Ti$_{3}$V$_{10}$O$_{16}$ (#223) | r2SCAN+U | magnetic moment per formula unit: 0.00 μB
Pu$_{2}$Pt$_{2}$Ge (#127) | HSE06 (remark: not the ground state; doubtful: the cell isn't fully relaxed) | magnetic moment per formula unit: 10.09 μB
CrTiV3N5 (Amm2) | PBE | magnetic moment per formula unit: 0.00 μB
Co$_{2}$PtPd (#129) | PBEsol | magnetic moment per formula unit: 4.33 μB
Sc$_{5}$Hf$_{5}$C$_{2}$N$_{8}$ (#166) | r²SCAN | magnetic moment per formula unit: 0.00 μB
Mn3Pt (P63/mmc) | r²SCAN | magnetic moment per formula unit: 3.66 μB
NbCr$_{2}$Ru$_{3}$B$_{3}$ (#51) | PBE | magnetic moment per formula unit: 0.41 μB
Pb7Sn8MoTe16 (Fmm2) | r2SCAN+rVV10 | magnetic moment per formula unit: 3.97 μB
tetragonal Al4Ni2RuMn (P4/mmm) | PBEsol (remark: another spin order may be lower) | magnetic moment per formula unit: 2.16 μB
RbGeCl$_{3}$ (#161) | r2SCAN+rVV10 | magnetic moment per formula unit: 0.00 μB
AcRuO4Br (C2/m) | r²SCAN | magnetic moment per formula unit: 0.00 μB
MnTe (P-3m1) | r2SCAN+rVV10 | magnetic moment per formula unit: 0.00 μB